We ran DFT-r2SCAN on the (210) Pd2Si surface (space group Pnma, No. 62) (Si termination above Pd) and found that its work function φ is 5.06 eV. Measurements on Pd2Si (P-62m) find a work function of 5.1 eV (approximate mid-value of reported values).
When the (110) MgRuCoSi surface (space group F-43m, No. 216) (10.3 Å slab) is calculated with DFT-PBEsol, the work function φ is 4.28 eV.
We ran DFT-r2SCAN on the (010) Co3B surface (space group Cmcm, No. 63) and found that its work function φ is 4.79 eV.
We ran DFT-PBEsol on the (110) ordered Hf0.5Ti0.5Si2 surface (space group F222, No. 22) (6.3 Å slab) and found that its work function φ is 4.08 eV.
When the (110) Ti2NbSb surface (space group P4/mmm, No. 123) (12.2 Å slab) is calculated with r²SCAN+SOC, the work function φ is 4.23 eV.
When the (001) YIrIn5 surface (space group P4/mmm, No. 123) (2 In termination above Ir) is calculated with DFT-r2SCAN, the work function φ is 4.09 eV.
When the (001) YMg10Ag2 surface (space group Fmmm, No. 69) (half a layer of Mg termination above 2 Mg and 2 Mg) is calculated with DFT-r2SCAN, the work function φ is 3.39 eV.
We ran DFT-PBEsol on the (001) ScAg2Zn surface (space group Cmcm, No. 63) (6.9 Å slab) and found that its work function φ is 4.12 eV.
When the (100) LaIrPtAl2 surface (space group P4/nmm, No. 129) (LaIrPtAl2 termination above LaIrPtAl2) is calculated with DFT-r2SCAN, the work function φ is 3.90 eV.
When the (101) Rh5AgIn4 surface (space group P4/mmm, No. 123) (6.2 Å slab) is calculated with DFT-r2SCAN, the work function φ is 3.99 eV.
We ran DFT-r2SCAN on the (101) anti-ThCr2Si2-type Gd2BiO2 surface and found that its work function φ is 3.43 eV.
When the (130) TiTa3Si2 surface (space group F222, No. 22) is calculated with DFT-r2SCAN, the work function φ is 4.45 eV.
We ran DFT-r2SCAN on the (010) surface of Hf2ZrPb (space group Cmcm) and found that its work function φ is 4.24 eV.
When the (001) Sc3Ni2Si4 surface (space group Pnma, No. 62) (Sc termination above Ni) is calculated with DFT-r2SCAN, the work function φ is 3.12 eV.
We ran DFT-r2SCAN on the (001) TiV2C surface (space group Cmcm, No. 63) (V termination above V) and found that its work function φ is 3.86 eV.
When the (100) surface of ScTi (space group Pbcm) is calculated with r²SCAN+rVV10, the work function φ is 2.97 eV.
We ran BEEF-vdW on the (110) IrRhZnSi surface (space group F-43m, No. 216) (8.4 Å slab) and found that its work function φ is 5.21 eV.
We ran DFT-r2SCAN on the (001) Sr5Rh14B10 surface (space group Fmmm, No. 69) (3 Rh termination above 2 B and Sr) and found that its work function φ is 4.22 eV.
We ran DFT-r2SCAN on the (11-2) surface of Er2Cr2C3 (space group C2/m) and found that its work function φ is 3.10 eV.
We ran r²SCAN+SOC on the (001) Y3Te2Se surface (space group I4/mmm, No. 139) (9.1 Å slab) (remark: doubtful) and found that its work function φ is 2.98 eV.
We ran DFT-r2SCAN on the (010) Sr2PtZn surface (space group P21/m, No. 11) (8.8 Å slab) and found that its work function φ is 2.73 eV.
When a slab cut parallel to the (101) plane of LaYAu4 (thickness of about 10 Å, with substitution of the outermost Au by Pd) is calculated with DFT-PBEsol, the work function φ is 3.95 eV.
We ran DFT-r2SCAN on the (20-21) IrSn surface (space group P-62m, No. 189) and found that its work function φ is 4.75 eV.
When the (11-20) Sr2NiCu3Si2 surface (space group P3m1, No. 156) (4.1 Å slab) is calculated with DFT-r2SCAN, the work function φ is 3.34 eV.
When the (100) surface of LaTiGe (space group P4/nmm) (10.3 Å film) is calculated with DFT-HSE06 (remark: doubtful), the work function φ is 3.08 eV.
We ran DFT-r2SCAN on the (100) HfCu4Zn4 surface (space group I4/mmm, No. 139) (8.4 Å slab) and found that its work function φ is 4.55 eV.
We ran DFT-r2SCAN on the (001) YFe4Si surface (space group Cmmm, No. 65) (YFe2 termination above Fe2Si) and found that its work function φ is 4.22 eV.
We ran DFT-HSE06 on the (001) CaCo4As2 surface (space group P42/mnm, No. 136) (9.0 Å slab) and found that its work function φ is 3.99 eV.
We ran DFT-HSE06 on the (100) surface of SrMg2In6 (space group Immm) (6.7 Å film) (remark: doubtful: the cells may differ in a second way, such as a distortion that only some of them made, so their differences needn't come from the stated change) and found that its work function φ is 3.57 eV.
When the (010) SrCaSnN surface (space group Cmcm, No. 63) (Sr termination above N) is calculated with DFT-r2SCAN, the work function φ is 2.81 eV.
When the (110) Mo3Zn2N surface (space group P4132, No. 213) is calculated with r²SCAN+rVV10, the work function φ is 4.48 eV.
We ran DFT-r2SCAN on the (001) surface of LuCoC (space group P42/mmc) (ending in Lu over CoC) and found that its work function φ is 3.44 eV.